PBEsol run on BaSr2Ag12 (#69) finished: average distance from Ba to its 16 nearest neighbors = 3.550 Å